First-principles data

Calculations on Mg2SiS4 [I-42m, #121] with r2SCANh yield a theoretical least direct gap of 5.07 eV, a density of 2.07 g/cm³ and an energy above competing phases of 53 meV/atom.
With DFT-HSE06, we obtain for potassium magnesium antimonide (KMgSb) [P4/nmm, #129] a theoretical least direct gap of 1.87 eV and a density of 3.21 g/cm³.